Calculated properties

When the Nd$_{2}$Nb$_{3}$Si$_{4}$ (30$\bar{2}$) surface (P2$_{1}$/c) is calculated with r2SCAN, the work function φ is 3.50 eV. We ran r2SCAN on the EuPt$_{2}$ (110) surface (Fd$\bar{3}$m) (Pt-terminated, with EuPt beneath) and found that its work function φ is 4.40 eV. We ran r2SCAN on the B1 InAs (100) surface and found that its work function φ is 4.70 eV. In the lab, InAs (F-43m) shows a work function of 4.55 eV (300 K, photoelectric emission). When the (001) surface of RhSb (Pnma) is calculated with r2SCAN, the work function φ is 4.69 eV. We ran LDA on the CsVS$_{3}$ (110) surface (P$\bar{1}$) (9.9 Å thick film) (remark: doubtful) and found that its work function φ is 3.80 eV. We ran r2SCAN on the La$_{4}$Mg$_{7}$Ge$_{6}$ (001) surface (C2/m) (terminated by half a layer of Mg, with LaMg beneath) and found that its work function φ is 2.87 eV. When the CaZnGe (10$\bar{1}$0) surface (P6$_{3}$/mmc) (terminated by 2 Ca, with ZnGe beneath) is calculated with r2SCAN, the work function φ is 2.52 eV. When the Fe$_{2}$AlB$_{2}$ (001) surface (Cmmm) (terminated by half a layer of AlB$_{2}$, with 2 Fe beneath) is calculated with r2SCAN, the work function φ is 4.73 eV. We ran r2SCAN on the Ti$_{4}$Re$_{3}$Pd (001) surface (P4/mmm) and found that its work function φ is 3.93 eV. When the δ′-Ti$_{2}$N (001) surface is calculated with r2SCAN, the work function φ is 3.59 eV. We ran r2SCAN+D3(BJ) on an atomically thin sheet of VSn$_{2}$Se$_{6}$ (R$\bar{3}$) (2 monolayers) (remark: not the ground state; doubtful) and found that its work function φ is 5.85 eV. When the Y$_{3}$ScAl$_{8}$ (01$\bar{1}$2) surface (R3m) (terminated by 6 Al, with YSc beneath) is calculated with r2SCAN, the work function φ is 4.41 eV. We ran r2SCAN on the B2 RuAl (111) surface (Ru-terminated, with Al beneath) and found that its work function φ is 4.53 eV. We ran r2SCAN on the SrLa$_{3}$Cr$_{4}$O$_{12}$ (110) surface (Cm) (terminated by 2 O, with O and La$_{2}$Cr$_{2}$ beneath) and found that its work function φ is 4.92 eV. We ran mBEEF on the Mg$_{2}$Pd (100) surface (I4/mcm) (6.3 Å thick film) and found that its work function φ is 3.46 eV. We ran r2SCAN on the (111) surface of Sr6NbO8 (Fm-3m) (ending in half a plane of Sr over O) and found that its work function φ is 2.45 eV. We ran HSE06 on a neutral Mo vacancy (next to 5 S and 1 Te) in a sheet of Mo3S5Te (27-atom cell) (remark: doubtful) and found that its work function φ is 5.03 eV. We ran r2SCAN on the Ca$_{5}$InAl$_{2}$ (110) surface (I4/mcm) (terminated by half a layer of Ca, with Al beneath) and found that its work function φ is 3.22 eV. When the (131) surface of Mn3Ga2Al (Cmmm) is calculated with r2SCAN, the work function φ is 4.58 eV. When the PtAsP (210) surface (P2$_{1}$3) (As-terminated, with half a layer of Pt and P beneath) is calculated with r2SCAN, the work function φ is 4.93 eV. We ran r2SCAN on the Fe$_{4}$CoPt$_{2}$Ga (113) surface (P4/mmm) and found that its work function φ is 4.60 eV. We ran r2SCAN on the (0001) surface of VCo2Ni (R-3m) (ending in VNi3 over 3 Co) and found that its work function φ is 4.91 eV. When the ErCoSi (001) surface (Pnma) (Er-terminated, with Si beneath) is calculated with r2SCAN, the work function φ is 2.89 eV. When the Ti$_{6}$Sn$_{2}$O (101) surface (I4/mmm) is calculated with r2SCAN, the work function φ is 4.27 eV. When the Mn$_{5}$Ge$_{3}$ (11$\bar{2}$2) surface (P6$_{3}$/mcm) is calculated with r2SCAN, the work function φ is 4.27 eV. When the V$_{8}$MoTc$_{2}$ (102) surface (C2/m) is calculated with r2SCAN, the work function φ is 4.00 eV. We ran r2SCAN on the (10-10) surface of LaPt2Zn3 (P6/mmm) (ending in Pt over 2 Zn) and found that its work function φ is 4.63 eV. We ran r2SCAN on the CaFe$_{4}$Al$_{8}$ (101) surface (I4/mmm) (terminated by half a layer of Al, with Al and Fe$_{2}$Al$_{2}$ beneath) and found that its work function φ is 4.28 eV. We ran PBEsol on the Ir$_{3}$Zn (100) surface (Imm2) (6.8 Å thick film) and found that its work function φ is 4.84 eV. When the (10-14) surface of Sc2AsSe (R-3m) (ending in Sc2AsSe over Sc2AsSe) is calculated with r2SCAN, the work function φ is 3.29 eV. We ran PBEsol on the Ti$_{4}$O (131) surface (Cmce) and found that its work function φ is 3.53 eV. When the (110) surface of La2YSi2 (P4/mbm) (ending in half a plane of Y over La) is calculated with r2SCAN, the work function φ is 2.73 eV.